Cs<sub>2</sub>PdSb<sub>2</sub> (Cmcm, orthorhombic), p-type carriers by r2SCAN + SOC (remark: The undoped crystal's own electrons and holes change the coefficient by 10 μV/K or more up to 10¹⁹ per cm³ at 900 K, and the second set's often at heavier doping and lower temperature too. Those values, of which some even have their sign reversed, hang on the gap, and on giving electrons and holes the same relaxation time. HSE06 gives these bands a gap of 1.23 eV) -> highest power factor normalised by the relaxation time at room temperature 13 ×10¹⁰ W/(m K² s), highest power factor normalised by the relaxation time at 600 K 20 ×10¹⁰ W/(m K² s), highest power factor normalised by the relaxation time at 900 K 25 ×10¹⁰ W/(m K² s)
Cd4P2IBr (I-42m) by HSE06 -> calculated E<sub>gap</sub> 1.86 eV
RbCuScSe<sub>3</sub> (P2<sub>1</sub>/m, monoclinic) by r2SCAN+rVV10 -> real part of the relative permittivity at 633 nm 4.3, ε<sub>2</sub> at 633 nm 1.8
YCu4Al (F-43m) by r²SCAN -> density ρ 6.98 g/cm³, energy above the convex hull of competing phases 46 meV/atom, cohesive energy (E<sub>coh</sub>) 4.17 eV per atom, D(E<sub>F</sub>) 0.07 per eV per atom
Hf<sub>2</sub>Ru<sub>3</sub>Sb<sub>2</sub> (R3m, rhombohedral), (10-11) surface, terminated by Hf over Ru, Sb, Ru, Hf and Ru, from the bulk band edges by r²SCAN -> surface ionization potential (IP) 3.18 eV
amorphous PbO-doped TiO<sub>2</sub> (21 mol% PbO) by r2SCAN+rVV10 (remark: a learned potential made the glass; this method failed its lab check; its conductivities tend to be low) -> k<sub>AF</sub> (T = 100 K) 0.415 W m⁻¹ K⁻¹, k<sub>AF</sub> (T = 150 K) 0.605 W m⁻¹ K⁻¹, k<sub>AF</sub> (T = 200 K) 0.743 W m⁻¹ K⁻¹, k<sub>AF</sub> (T = 250 K) 0.841 W m⁻¹ K⁻¹, k<sub>AF</sub> (T = 400 K) 1.00 W m⁻¹ K⁻¹, k<sub>AF</sub> (T = 500 K) 1.05 W m⁻¹ K⁻¹
Tl<sub>2</sub>FeIrO<sub>6</sub> (R-3, rhombohedral) by HSE06 -> largest absolute integrated magnetization in any Fe atomic sphere 4.03 μB
TaNb<sub>6</sub>Al (Cmmm, orthorhombic) by r²SCAN -> E<sub>form</sub> -0.09 eV per atom
ordered Cd<sub>0.2</sub>Hg<sub>0.4</sub>Zn<sub>0.4</sub>Se (I-4m2, tetragonal), (100) surface, 8.3 Å thick film by HSE06 -> surface electron affinity 4.21 eV
Ca<sub>2</sub>GeB<sub>2</sub>O<sub>7</sub> (P-42<sub>1</sub>m, tetragonal), negative charge carriers (e⁻) by HSE06 + SOC -> thermopower at room temperature for a doping level of 1e+18 cm⁻³ -423 uV/K, thermopower at room temperature for a doping level of 1e+19 cm⁻³ -231 uV/K, thermopower at room temperature for a doping level of 1e+20 cm⁻³ -80 uV/K
Cs<sub>2</sub>TcCl<sub>4</sub>F<sub>2</sub> (C2/m, monoclinic) by r2SCAN+rVV10 -> energy separation to the next valence band of the same spin 0.01 eV
K<sub>2</sub>MgSnTe<sub>4</sub> (I-42m, tetragonal), calculated at 300 K by r2SCAN+rVV10 -> median group velocity of heat-carrying phonons along the direction of highest thermal conductivity 1.2 km/s, median lifetime of the phonons responsible for heat conduction along the easiest heat-flow direction 9.7 ps
AgBO<sub>2</sub> (C2/c, monoclinic) by LDA -> lowest zone-centre optic mode frequency (negative when imaginary) 94.53 1/cm
BaRh<sub>2</sub>Cu (R3m, rhombohedral) by r²SCAN -> E<sub>form</sub> -0.15 eV per atom
Ca2Al2Se5 (Ima2) by MS-B86bl -> hole eff. mass (directional harmonic avg.) 0.551 m_0
ordered In<sub>0.125</sub>Ga<sub>0.375</sub>Al<sub>0.5</sub>P (R3m, rhombohedral) by r²SCAN -> lowest zone-centre optic mode frequency (negative when imaginary) 39.86 1/cm, ε<sub>∞</sub> (isotropic average) 8.336, orientationally averaged refractive index in the long-wavelength limit 2.887